Calculated properties

* rhombohedral YZnSbS (space group R-3m, no. 166): r2SCAN+D3(BJ) cell volume (hexagonal axes) 579.5 Å³, number of atoms in the cell 24
* hexagonal SrCuSi (space group P-6m2, no. 187): DFT (PBEsol) cell volume 65.76 Å³, number of formula units Z 1